## In6Sr5 (P-6m2)
r²SCAN results
CIELAB lightness L*: 80
a*: -2
CIELAB yellow-blue coordinate b*: 6
C*_ab: 6

## In6Pd6Sr (Immm)
r²SCAN results
CIELAB lightness L*: 83
a*: -2
CIELAB yellow-blue coordinate b*: 7
C*_ab: 7

## ZrNiRuZn (Pmmm)
r²SCAN results
CIELAB lightness L*: 82
a*: -2
CIELAB yellow-blue coordinate b*: 8
C*_ab: 8

## BaPdSi2 (Cmcm)
r²SCAN results
CIELAB lightness L*: 70
a*: 3
CIELAB yellow-blue coordinate b*: 7
C*_ab: 8

## AlGeMn6 (P4/mmm)
r²SCAN results
CIELAB lightness L*: 77
a*: 0.00
CIELAB yellow-blue coordinate b*: 5
C*_ab: 5

## InPt3Sc2 (P-3m1)
r²SCAN results
CIELAB lightness L*: 76
a*: 10
CIELAB yellow-blue coordinate b*: 26
C*_ab: 28

## Fe5Ta (F-43m)
r²SCAN results
CIELAB lightness L*: 82
a*: -3
CIELAB yellow-blue coordinate b*: 9
C*_ab: 9

## AlMg2Sn (P21/m)
r²SCAN results
CIELAB lightness L*: 85
a*: -1
CIELAB yellow-blue coordinate b*: -5
C*_ab: 5

## Rb3SnSb3 (Cm)
r2SCAN+rVV10 results
CIELAB lightness L*: 65
a*: -1
CIELAB yellow-blue coordinate b*: -3
C*_ab: 3

## CPdTi2 (P63/mmc)
r²SCAN results
CIELAB lightness L*: 73
a*: -2
CIELAB yellow-blue coordinate b*: 0.00
C*_ab: 2

## AgAu6Sn (P-6m2)
r²SCAN results
CIELAB lightness L*: 89
a*: -1
CIELAB yellow-blue coordinate b*: 14
C*_ab: 14

## AlNi3Sc2 (P63/mmc)
r²SCAN results
CIELAB lightness L*: 82
a*: 0.00
CIELAB yellow-blue coordinate b*: 5
C*_ab: 5

## FeGaNNi2 (P4/mmm)
r²SCAN results
CIELAB lightness L*: 70
a*: 3
CIELAB yellow-blue coordinate b*: -3
C*_ab: 5

## GaZn4 (C2/m)
r²SCAN results
CIELAB lightness L*: 90
a*: 1
CIELAB yellow-blue coordinate b*: -1
C*_ab: 1

## Ba2Au4Ga3Bi (P-4m2)
r²SCAN results
CIELAB lightness L*: 83
a*: 0.00
CIELAB yellow-blue coordinate b*: 3
C*_ab: 3

## Mg5TiZn6 (Cmmm)
r²SCAN results
CIELAB lightness L*: 85
a*: 1
CIELAB yellow-blue coordinate b*: -1
C*_ab: 1

## Ag2Au8In3 (C2/m)
r²SCAN results
CIELAB lightness L*: 89
a*: 1
CIELAB yellow-blue coordinate b*: 7
C*_ab: 7

## AuNSc2Zr (P4/mmm)
r²SCAN results
CIELAB lightness L*: 76
a*: -5
CIELAB yellow-blue coordinate b*: -5
C*_ab: 7

## Ca2CuGa3Pd4 (P-4m2)
r²SCAN results
CIELAB lightness L*: 84
a*: 1
CIELAB yellow-blue coordinate b*: 10
C*_ab: 10

## Cu3Ni (R-3m)
r²SCAN results
CIELAB lightness L*: 85
a*: 0.00
CIELAB yellow-blue coordinate b*: 6
C*_ab: 6

## Ga2Mg3Zn4 (C2/m)
r²SCAN results
CIELAB lightness L*: 90
a*: -1
CIELAB yellow-blue coordinate b*: -3
C*_ab: 3

## NbRu6Ta5 (Immm)
r²SCAN results
CIELAB lightness L*: 80
a*: 1
CIELAB yellow-blue coordinate b*: -2
C*_ab: 2

## Ca4YZn5 (P4/mmm)
r²SCAN results
CIELAB lightness L*: 75
a*: 0.00
CIELAB yellow-blue coordinate b*: -6
C*_ab: 6

## Ni2Y3 (R-3)
r²SCAN results
CIELAB lightness L*: 80
a*: -1
CIELAB yellow-blue coordinate b*: 3
C*_ab: 4